{"compound": "MgInGaO4", "space_group": "R3m", "method": "r²SCAN", "largest Pockels coefficient [pm/V]": 2.33, "largest n3r [pm/V]": 15.5, "largest n3r over the permittivity along the field [pm/V]": 1.45}
{"compound": "MgAl2Te4", "space_group": "No. 121", "method": "r²SCAN and r²SCAN+rVV10", "largest Pockels coefficient [pm/V]": 2.02, "largest n3r [pm/V]": 32.8, "largest n3r over the permittivity along the field [pm/V]": 3.89}
{"compound": "GeNb2O6", "space_group": "No. 9", "method": "r²SCAN", "largest Pockels coefficient [pm/V]": 15.5, "largest n3r [pm/V]": 248, "largest n3r over the permittivity along the field [pm/V]": 5.54}
{"compound": "Zn4Se3S", "space_group": "No. 160", "method": "r²SCAN", "largest Pockels coefficient [pm/V]": 2.65, "largest n3r [pm/V]": 40.4, "largest n3r over the permittivity along the field [pm/V]": 4.38}
{"compound": "Sm3WO6(BO3)", "space_group": "No. 173", "method": "r²SCAN", "largest Pockels coefficient [pm/V]": 1.96, "largest n3r [pm/V]": 17.0, "largest n3r over the permittivity along the field [pm/V]": 1.05}
{"compound": "Ag2ScAlTe4", "space_group": "No. 82", "method": "r²SCAN and r²SCAN+rVV10", "largest Pockels coefficient [pm/V]": 7.99, "largest n3r [pm/V]": 171, "largest n3r over the permittivity along the field [pm/V]": 17.4}
{"compound": "Mo2SeS3", "space_group": "No. 156", "method": "r²SCAN and r²SCAN+rVV10", "largest Pockels coefficient [pm/V]": 2.75, "largest n3r [pm/V]": 41.1, "largest n3r over the permittivity along the field [pm/V]": 6.74}
{"compound": "SrSi7N10", "space_group": "No. 7", "method": "r²SCAN", "largest Pockels coefficient [pm/V]": 2.22, "largest n3r [pm/V]": 17.5, "largest n3r over the permittivity along the field [pm/V]": 0.74}
{"compound": "Pb2ZrTiO6", "space_group": "No. 99", "method": "r²SCAN", "largest Pockels coefficient [pm/V]": 28.5, "largest n3r [pm/V]": 389, "largest n3r over the permittivity along the field [pm/V]": 6.05}
{"compound": "gamma-P3N5", "method": "r²SCAN", "largest Pockels coefficient [pm/V]": 2.65, "largest n3r [pm/V]": 26.1, "largest n3r over the permittivity along the field [pm/V]": 3.03}
{"compound": "Sr5(BO3)3Cl", "space_group": "C2221", "method": "r²SCAN", "largest Pockels coefficient [pm/V]": 0.26, "largest n3r [pm/V]": 1.30, "largest n3r over the permittivity along the field [pm/V]": 0.15}
{"compound": "Ba2YInS5", "space_group": "No. 36", "method": "r²SCAN and r²SCAN+rVV10", "largest Pockels coefficient [pm/V]": 1.85, "largest n3r [pm/V]": 23.4, "largest n3r over the permittivity along the field [pm/V]": 1.89}
{"compound": "AgAuAl2Te4", "space_group": "No. 121", "method": "r²SCAN and r²SCAN+rVV10", "largest Pockels coefficient [pm/V]": 5.06, "largest n3r [pm/V]": 135, "largest n3r over the permittivity along the field [pm/V]": 11.8}
{"compound": "MgSnP2", "space_group": "No. 122", "method": "r²SCAN", "largest Pockels coefficient [pm/V]": 3.27, "largest n3r [pm/V]": 76.3, "largest n3r over the permittivity along the field [pm/V]": 7.18}
{"compound": "CdBeO2", "space_group": "No. 33", "method": "r²SCAN", "largest Pockels coefficient [pm/V]": 2.18, "largest n3r [pm/V]": 19.0, "largest n3r over the permittivity along the field [pm/V]": 1.74}
{"compound": "La3Y13O24", "space_group": "No. 1", "method": "r²SCAN", "largest Pockels coefficient [pm/V]": 0.30, "largest n3r [pm/V]": 2.25, "largest n3r over the permittivity along the field [pm/V]": 0.16}